compound	symmetry	case	functional	maximum S²σ/τ at 300 K [×10¹⁰ W/(m K² s)]	maximum S²σ/τ at 600 K [×10¹⁰ W/(m K² s)]	maximum S²σ/τ at 900 K [×10¹⁰ W/(m K² s)]
ordered ZnSiSb₀.₅As₁.₅	C2	holes	HSE06 with spin–orbit coupling	7.3	28	57